First-principles data

formula; space group; theory; remark; result
BiHg₆P; P6̄m2, No. 187; PBE+D3(BJ); -; unit cell volume (Z = 1) 190.9 Å³
Ni2PdCuIn2; P3m1; DFT (PBEsol); -; "volume of the conventional unit cell 86.20 Å³; number of formula units Z 1; volume per atom 14.37 Å³"
AlCNSi; P3m1, No. 156; HSEsol; -; "volume of the unit cell 122.8 Å³; number of formula units Z 3"
AgCuNi₄Sn₂; Pm, No. 6; DFT (PBE); -; "cell volume (8 atoms) 114.7 Å³; volume per atom 14.34 Å³"
NbMo3; Cmmm; DFT (PBEsol); -; "cell volume V 126.5 Å³; number of atoms in the cell 8"
delta-MoN; P63mc; PET-OMat-S (machine-learned potential); -; "unit cell volume (Z = 8) 161.8 Å³; volume per atom 10.11 Å³"
Cd₂SeTe₂Zn; I4̄m2, No. 119; PET-OMat-S+D3(BJ) (machine-learned potential); -; "volume of the conventional unit cell (Z = 2) 365.5 Å³; volume per atom 30.46 Å³"
C₃Mo₂V; P6₃/mmc, No. 194; DFT (PBE); -; "unit cell volume 120.8 Å³; number of atoms in the cell 12; volume per atom 10.07 Å³"
InB2P2Sb; P3m1; HSE06 hybrid DFT; -; "volume of the unit cell 108.6 Å³; number of formula units Z 1"
As₂MgRu; R3m, No. 160; PET-OMat-S (machine-learned potential); -; unit-cell volume (hexagonal axes, Z = 3) 284.1 Å³
GeMgNa₂Te₄; I4̄2m, No. 121; r²SCAN+rVV10; -; volume of the unit cell (Z = 2) 468.5 Å³
Cs₃Cu₅O₄; C2/m, No. 12; r2SCAN meta-GGA; -; "volume of the conventional unit cell (Z = 2) 604.6 Å³; volume per atom 25.19 Å³"
AsB₂GaN₂; Cm, No. 8; DFT-LDA; -; volume of the unit cell (12 atoms) 117.7 Å³
InAl2AsP2; Cm; PET-MAD-S 1.6 (machine-learned potential); -; "volume of the unit cell (Z = 2) 274.9 Å³; volume per atom 22.91 Å³"
FeNiRe; P3m1, No. 156; HSE06 hybrid DFT; "not the ground state; doubtful"; "unit cell volume (3 atoms) 39.42 Å³; volume per atom 13.14 Å³"
NaMnPO₄·3H₂O; P3, No. 143; r2SCAN meta-GGA; -; "unit cell volume 135.8 Å³; number of formula units Z 1"
AuBaSi; P2₁3, No. 198; DFT (PBEsol); -; volume of the conventional unit cell (12 atoms) 307.7 Å³
Er2CdS4; Fd-3m; r²SCANh; -; cell volume V (56 atoms) 1384 Å³
Ni₅Zn; Cmmm, No. 65; r2SCAN meta-GGA; doubtful; "conventional cell volume 130.1 Å³; number of formula units Z 2; volume per atom 10.84 Å³"
AlAu₄; I4/m, No. 87; r2SCAN meta-GGA; -; "unit cell volume 169.5 Å³; number of atoms in the cell 10"
BaSr3H4P4; Imm2; DFT (PBEsol); -; "conventional cell volume 531.9 Å³; number of formula units Z 2"
L21 HfInPd₂; -; BEEF-vdW; -; "volume of the conventional unit cell 291.2 Å³; number of formula units Z 4"
HgLi₂O₄Si; I4̄2m, No. 121; r2SCAN meta-GGA; -; unit cell volume (Z = 2) 177.1 Å³
Ge₂Sn₃; Imm2, No. 44; GFN1-xTB (tight binding); -; "cell volume V 577.4 Å³; number of formula units Z 4"